First-principles data

K5AsS4F2 (Amm2)
functional: r2SCAN+rVV10
energy above hull (E<sub>hull</sub>): 68 meV atom⁻¹
cohesive energy of the solid: 3.44 eV atom⁻¹
D<sub>calc</sub>: 2.22 g/cc